Simulation summary

CaY2AlN (P4/mmm) was studied in DFT (r2SCAN), where its real part of the relative permittivity at 633 nm equals 11 and its ε″(633 nm) equals 15.